Compound	Space group	Method	Remark	Result
MgZn2O3	#44	r²SCAN+D3(BJ)-ATM	-	unit cell volume 140.5 Å³; number of atoms in the cell 12
rock-salt SnAs	-	MACE-MPA-0 (machine-learned potential)	-	conventional cell volume 191.2 Å³; number of atoms in the cell 8; volume per atom 23.90 Å³
WRuIrPt	Pmm2	r²SCAN	-	unit-cell volume (Z = 1) 58.53 Å³; volume per atom 14.63 Å³
TlBiCuCl6	#5	r²SCAN+rVV10	-	volume of the conventional unit cell (18 atoms) 526.7 Å³; volume per atom 29.26 Å³
CsSbF6	R3m	PBE	-	cell volume V (hexagonal axes, Z = 3) 907.2 Å³
chalcopyrite CuGaS2	I-42d	PBEsol	-	cell volume V 297.5 Å³; number of formula units Z 4; volume per atom 18.59 Å³
Mg2Pb2TeSSe2	#2	HSE06	-	unit cell volume 408.5 Å³; number of atoms in the cell 16
BaYbPBr	#160	PET-OMat-S (machine-learned potential)	doubtful: it relaxed to a cell whose proportions differ from the given one's by over 8%	unit cell volume (hexagonal axes, 12 atoms) 352.9 Å³
Ga3AlNAs3	Pmm2	r²SCAN	-	volume of the conventional unit cell (Z = 1) 152.8 Å³; volume per atom 19.11 Å³
SrSeO4	#14	vdW-DF-cx	-	unit cell volume 349.4 Å³; number of atoms in the cell 24
BeAlZr2Te2	#38	r²SCAN+rVV10	-	volume of the unit cell 264.8 Å³; number of atoms in the cell 12
Pt5Al	#123	r²SCAN	-	volume of the unit cell 89.59 Å³; number of atoms in the cell 6
MgHfF6	#12	PBEsol	-	volume of the unit cell 252.8 Å³; number of atoms in the cell 16
Be15CdSn16P32	#81	r²SCAN	-	unit cell volume (64 atoms) 1295 Å³
NaLaTe2	#164	PBEsol	-	volume of the conventional unit cell (Z = 1) 136.4 Å³
CsPbIrH6	P3m1	PBEsol	-	unit cell volume (Z = 1) 134.9 Å³